{"compound": "Cd2HgMgS4", "space_group": "Pmm2", "method": "HSE06", "theoretical VBM–CBM gap [eV]": 1.97}
{"compound": "Cr2Se2ICl", "space_group": "Pmm2, No. 25", "method": "r²SCAN+rVV10", "in-plane electron effective mass [m_e]": 0.41, "electron DOS mass mde [m_e]": 2.4, "Nc at 300 K [cm^-3]": 9.4e+19, "energy offset of the next same-spin conduction band [eV]": 0.02, "spin splitting between the conduction band edges [eV]": 1.42, "effective hole mass [m_e]": 0.47}
{"compound": "Ni2PtTe6", "space_group": "C2/m", "method": "r²SCAN+rVV10", "interband contribution to ε2 at 0.5 eV": 64, "interband contribution to ε2 at 0.75 eV": 47, "interband contribution to ε2 at 1 eV": 42, "interband contribution to ε2 at 1.25 eV": 35, "interband contribution to ε2 at 1.5 eV": 32, "interband contribution to ε2 at 2 eV": 24}
{"compound": "Y2Rh5Al2Sn", "space_group": "P4/mbm, No. 127", "method": "r²SCAN", "DOS at EF with SOC [per eV per atom]": 0.15}
{"compound": "GeNb2O6", "space_group": "Cc, No. 9", "system": "Ga_Ge defect, in the growth that favours it most", "method": "r²SCAN with HSE06 band edges", "formation energy in the +1 charge state with the Fermi level at the valence band maximum [eV]": -0.09, "formation energy in the 0 charge state with the Fermi level at the valence band maximum [eV]": 1.48, "formation energy in the -1 charge state with the Fermi level at the valence band maximum [eV]": 3.27}
{"compound": "Cs2TeO3", "space_group": "P321, No. 150", "method": "HSE06", "theoretical lowest direct bandgap [eV]": 4.87}
{"compound": "FeIr6Cu", "space_group": "P4/mmm", "system": "-3.6% uniaxial strain along [110]", "method": "HSE12s", "N(E) within ~0.2 eV of EF [states/eV per atom]": 0.642, "electron spin polarization in an energy window around EF [%]": -30.76, "largest on-site spin moment [μ_B]": 3.817}
{"compound": "Cs3LaDy2Se6", "space_group": "C2/m, No. 12", "method": "r²SCAN+rVV10", "electron DOS mass mde [m_e]": 1.2, "Nc at 300 K [cm^-3]": 3.3e+19, "spacing of the two lowest CBs [eV]": 0.45, "effective hole mass [m_e]": 0.92, "hole density-of-states effective mass [m_e]": 1.7, "effective density of states for holes at T = 300 K [cm^-3]": 5.4e+19}
{"compound": "Sc5ZrPd4", "space_group": "P4/mmm, No. 123", "method": "r²SCAN", "average volume per atom [Å³/atom]": 19.0}
{"compound": "FrK2F3", "space_group": "P-3m1, No. 164", "system": "-1.2% uniaxial strain along [0001]", "method": "DD-RSH-CAM", "theoretical minimum direct band gap [eV]": 11.04}
{"compound": "TlNpSn2Cl8", "space_group": "P-1, No. 2", "method": "r²SCAN+rVV10", "formation energy relative to the convex hull [meV per atom]": 85, "atomisation energy per atom [eV atom⁻¹]": 3.64, "volumetric mass density [g/cm3]": 4.35, "energy of formation including the spin-orbit interaction [eV atom⁻¹]": -1.545}
{"compound": "Hf5ZnSb3", "space_group": "P63/mcm, No. 193", "method": "r²SCAN", "plasma frequency [eV]": 2.7, "root-mean-square Fermi velocity [×10⁶ m/s]": 0.38, "ħω_ln [meV]": 12, "coupling-weighted RMS phonon energy [meV]": 14, "λ⟨ω²⟩ [meV²]": 66, "median phonon energy weighted by α²F(ω)/ω [meV]": 12}
{"compound": "Mg2FeSbO6", "space_group": "P21/m, No. 11", "method": "r²SCAN+U", "principal EFG component Vzz at the Fe site [×10²¹ V/m²]": -4.21, "asymmetry parameter η of the Fe EFG tensor": 0.54, "principal EFG component Vzz at the Sb site [×10²¹ V/m²]": 16.5, "asymmetry parameter η of the Sb EFG tensor": 0.25, "Sb quadrupolar coupling magnitude [MHz]": 216, "highest zero-field quadrupole resonance frequency of the Sb nuclei [MHz]": 64.1}
{"compound": "half-Heusler TiCoSb", "system": "O_Sb defect", "method": "r²SCAN with HSE06 band edges", "(-1/-2) level relative to the valence band maximum [eV]": 0.95, "(-1/-2) level's depth below the conduction band minimum [eV]": 0.46, "(-2/-3) level relative to the valence band maximum [eV]": 1.12, "(-2/-3) level's depth below the conduction band minimum [eV]": 0.28}
{"compound": "monoclinic Cs2CdI4", "space_group": "P21/m, No. 11", "method": "HSE06", "theoretical lowest direct bandgap [eV]": 3.77, "theoretical Eg (with SOC) [eV]": 3.54, "theoretical minimum vertical band gap in the presence of SOC [eV]": 3.54}
{"compound": "P", "space_group": "P-3m1", "system": "at 600 K", "method": "r²SCAN+rVV10", "median speed of heat-carrying phonons along the lowest-κ direction [km/s]": 1.9, "median relaxation time of heat-carrying phonons along the lowest-κ direction [ps]": 35}
{"compound": "AgNbSe2", "space_group": "P63/mmc", "method": "r²SCAN", "plasma frequency [eV]": 1.31, "Fermi velocity vF (rms) [×10⁵ m/s]": 2.98, "ρ0λ product [×10⁻¹⁶ Ω m²]": 90.2, "minimum plasma frequency [eV]": 1.24, "largest intraband plasma frequency [eV]": 1.34, "ρ0λ along the best axis [×10⁻¹⁶ Ω m²]": 79.1}
{"compound": "Ca2AgIn3", "space_group": "Pmm2, No. 25", "method": "r²SCAN", "shear modulus μ [GPa]": 30.3, "elastic modulus [GPa]": 74.2, "Poisson's ratio": 0.23, "volumetric mass density [g/cm3]": 5.71, "bulk modulus under hydrostatic loading [GPa]": 41.6, "universal elastic anisotropy index": 0.54}
{"compound": "Y4IrAg", "space_group": "F-43m, No. 216", "method": "r²SCAN", "Y–Ir nearest-neighbor distance [angstrom]": 2.79, "shortest Ag–Ag distance [angstrom]": 3.08, "Y–Ag nearest-neighbor distance [angstrom]": 3.25}
{"compound": "Sn2Pb2S2TeSe", "space_group": "Pm, No. 6", "system": "-1.2% uniaxial strain along [100]", "method": "evGW0@r²SCAN", "theoretical VBM–CBM gap [eV]": 1.12}
{"compound": "C12H8AgAsF6N4S", "space_group": "P-1", "method": "r²SCAN+rVV10", "mean Bader charge on silver atoms [e]": 0.69, "mean Bader charge on carbon atoms [e]": 0.25, "mean Bader charge on arsenic atoms [e]": 3.26, "mean Bader charge on nitrogen atoms [e]": -0.99, "mean Bader charge on hydrogen atoms [e]": 0.11, "mean Bader charge on sulfur atoms [e]": 0.45}
{"compound": "Ru7CoAl8", "space_group": "Cmmm, No. 65", "system": "V_Al^{×} defect (next to 8 Ru), 32-atom cell, from the pure elements", "method": "HSE06", "remark": "doubtful: it includes the strain energy of another functional's geometry", "defect formation energy [eV]": 5.54}
{"compound": "TiSi2-type RuAl2(001)/cubic SiC2N4(111)", "method": "r²SCAN+rVV10", "minimum distance across the interface d_min [angstrom]": 2.02}
{"compound": "Rb3Tl3CdBr8", "space_group": "R-3m", "method": "r²SCAN+rVV10", "electron effective mass m* [m_e]": 0.91}
{"compound": "Hg3ZnSeTe3", "space_group": "Pmm2, No. 25", "system": "+2.4% biaxial strain in the (001) plane, other dimensions held", "method": "r²SCAN", "lowest optical-branch frequency at the BZ center (negative for an imaginary mode) [cm-1]": 20.63}
{"compound": "Rb2Bi2PaS6", "space_group": "C2/m, No. 12", "method": "r²SCAN+rVV10", "formation energy from the elements [eV atom⁻¹]": -1.20}
{"compound": "Mg6RuGa2", "space_group": "P-62m, No. 189", "method": "r²SCAN", "bulk modulus K [GPa]": 61}
{"compound": "Y2P4O13", "space_group": "C2221, No. 20", "method": "HSE06", "theoretical VBM–CBM gap [eV]": 7.66}
{"compound": "VFeRuZn", "space_group": "F-43m", "method": "r²SCAN", "CIE L*": 83, "CIELAB a*": -2, "CIE b*": 0.00, "chroma C*": 2}
{"compound": "MgCd2S3", "space_group": "Cmc21, No. 36", "method": "r²SCAN", "remark": "without LO-TO splitting", "highest Γ-point phonon frequency [cm-1]": 341}
{"compound": "Zn4V2O9", "space_group": "P21, No. 4", "system": "Zn_V defect, site 2a at 0.14 0.17 0.0", "method": "r²SCAN with HSE06 band edges", "300 K emission peak width (FWHM) for capture of a CBM electron by the -2 charge state [eV]": 0.52}
{"compound": "substitutional Ge on the Ga site at the InAs/GaSb(001) interface", "system": "1.33×10¹⁴ per cm²", "method": "r²SCAN", "E_seg (relative to bulk GaSb) [eV]": -0.02}